Simulation summary

1. LiIr in #194: r2SCAN formation energy per atom -0.3 eV/atom
2. PbSiSn2 in #8: vdW-DF-C09 formation energy per atom 0.2 eV/atom
3. ZrPtGa in #216: r2SCAN formation energy per atom -0.9 eV/atom
4. Zr3Nb3C2N4 in #99: PBE formation energy per atom -1.2 eV/atom
5. Au3VTe4 in #215: r2SCAN formation energy per atom -0.2 eV/atom
6. Cr3O8 in P-1: r2SCAN+U formation energy per atom -1.6 eV/atom
7. CeRh6Si4 in #187: PBE formation energy per atom -1.0 eV/atom